Simulation summary

compound & space group & theory & result \\
\hline
K3LuBi2O8 & P-3m1 & DFT (r2SCAN) & volume of the conventional unit cell 248.8 Å³; number of atoms in the cell 14 \\
TaNbSe$_{5}$ & Pm & DFT-PBE & volume of the conventional unit cell (Z = 1) 201.1 Å³ \\
hexagonal close-packed titanium & - & optB88-vdW & volume of the conventional unit cell (2 atoms) 34.06 Å³ \\
LaY$_{3}$Al$_{8}$ & C2/m & DFT-PBE & volume of the conventional unit cell (Z = 4) 1002 Å³; volume per atom 20.88 Å³ \\